Computed values

Li2SrMgAsPO8 (P3) / MACE-MPA-0 (machine-learned potential) / unit cell volume (Z = 1): 162.4 Å³
K$_4$CuPu$_3$O$_{12}$ (I4/mmm) / r2SCAN+U / unit cell volume (40 atoms): 584.8 Å³ / volume per atom: 14.62 Å³
wurtzite CdTe (P6$_3$mc) / DFT-LDA / unit cell volume (Z = 2): 133.9 Å³
RbMgZrF$_7$ (P2$_1$/m) / r²SCAN / unit cell volume (Z = 2): 260.0 Å³ / volume per atom: 13.00 Å³